Calculated properties

## BeNiHfS$_4$ (space group P3m1)
r²SCAN+rVV10 results
E$_f$: -1.23 eV atom⁻¹

## LuSc(BO$_3$)$_2$ (space group R$\bar{3}$)
HSE06 results
E$_f$: -3.19 eV atom⁻¹